monoclinic C4H8N4 in No. 14 was studied in r2SCAN+rVV10, where its C 2p orbital occupancy per atom equals 2.7, its band center ε_2p − E_VBM of occupied C states equals -4.68 eV, its H 1s orbital occupancy per atom equals 0.6, its band center ε_1s − E_VBM of occupied H states equals -4.94 eV, its N 2p orbital occupancy per atom equals 3.5 and its band center ε_2p − E_VBM of occupied N states equals -3.97 eV.
monoclinic KNa2SbSe3S in No. 8 was studied in PET-MAD-S 1.6 (machine-learned potential), where its frequency of the lowest Γ-point optical mode (negative values denote imaginary frequencies) equals 51.20 cm⁻¹.
olivine iron thiogermanate was studied in DFT (r2SCAN), where its modulus of rigidity equals 30.0 GPa, its Young's modulus (Y) equals 78.3 GPa, its Poisson's ratio (μ) equals 0.31, its ρ equals 3.96 g/cm^3, its bulk modulus equals 66.8 GPa and its universal anisotropy index (5G_V/G_R + K_V/K_R − 6) equals 0.32.
rhombohedral BaAl2TiO6 in No. 155 was studied in hybrid DFT (HSE06), where its mean atomic volume equals 10.8 Å³/atom.
Within DFT (r2SCAN), orthorhombic Nb3Mo2Rh in No. 65 is found to have a Nb 4d orbital occupancy per atom of 4.1, a Nb 4d-band center vs. E_F (occupied states) of -2.63 eV, a Mo 4d orbital occupancy per atom of 5.3, a Mo 4d-band center vs. E_F (occupied states) of -2.29 eV, a Rh 4d orbital occupancy per atom of 8.2 and a Rh 4d-band center vs. E_F (occupied states) of -3.41 eV.
hexagonal Zr2Mn3Si in No. 194 was studied in DFT (r2SCAN), where its mean Bader basin volume V_Bader of Zr equals 15.6 Å3, its mean Bader basin volume V_Bader of Mn equals 15.5 Å3 and its mean Bader basin volume V_Bader of Si equals 19.6 Å3.
Within r2SCAN shifted to the HSE06 gap + SOC, Cs3Sr2I2Cl5 in I4/mmm is found to have a real part of the refractive index at 589 nm with the electric field perpendicular to c of 1.71 and a refractive index n in the crystallographic c direction at λ = 589 nm of 1.73.
Within r2SCAN+rVV10, Fe at the W position (site 1 of 2) in orthorhombic NbW3Se8 in No. 44 (1/6 substitution) is found to have a density of states within about 0.4 eV of the Fermi energy of 0.100 states/eV per atom.
Within DFT (PBEsol), rhombohedral Sr2CuO2Cl in No. 166 is found to have a static k value of 7.8.
monoclinic Ba2Zn2As3 in No. 12 was studied in r2SCAN+rVV10, where its energy offset between the first and second valence bands equals 0.51 eV.
Within DFT (r2SCAN), orthorhombic Pd6BiSb in No. 51 is found to have an intraband plasma frequency of 3.79 eV, a v_F,rms of 4.30 ×10⁵ m/s, an interconnect figure of merit ρλ of 16.3 ×10⁻¹⁶ Ω m², a smallest intraband plasma frequency of 3.28 eV, an ω_p,max of 4.30 eV and a resistivity–mean free path product along the best axis of 13.5 ×10⁻¹⁶ Ω m².
tetragonal FeRu2Rh9 in No. 123 was studied in r2SCAN + SOC, where its m_orb(Ru) for M ∥ b equals 0.001 μB.